Computed values

| formula | space group | case | theory | adsorption energy of the undissociated N<sub>2</sub> molecule with the r²SCAN meta-GGA [eV] |
|---|---|---|---|---|
| cubic zirconium dodecaboride (ZrB<sub>12</sub>) | Fm-3m | (110) surface | r²SCAN | -0.95 |
| orthorhombic CoGaY(101) | Pnma | - | r²SCAN | -1.42 |